Sr2CuCoN2 (P42/mnm); r2SCAN; calculated energy band gap 0.00 eV
monoclinic KAu(IO3)4 (C2, no. 5), vacancy on the K sublattice (V(K)); r2SCAN with HSE06 band edges (remark: further charges may be stable); zero-phonon line for electron capture in charge state 0 2.50 eV; Franck–Condon relaxation energy on electron trapping by the 0 charge state 1.41 eV; average phonon energy for electron capture in charge state 0 47 meV; lower bound to the Huang-Rhys S factor for electron capture at a centre in charge state 0 30.0; classical barrier for nonradiative electron capture in the 0 charge state 0.21 eV; emission peak energy for radiative electron capture in charge state 0 1.09 eV
tetragonal Hf3Fe2Pd (P4/mmm, no. 123); r2SCAN; site-projected magnetic moment of Fe 1.51 Bohr magnetons; site-projected magnetic moment of Pd 0.06 Bohr magnetons
monoclinic La2BiNiO6 (P21/c, no. 14); r2SCAN+U; Bi NQCC (absolute value) 58.4 MHz; Bi NQR frequency ν_NQR (highest line) 9.03 MHz; EFG Vzz (Ni) -0.74 ×10²¹ V/m²; Ni-site field-gradient asymmetry parameter 0.65; Ni NQCC (absolute value) 2.88 MHz; Ni NQR frequency ν_NQR (highest line) 1.54 MHz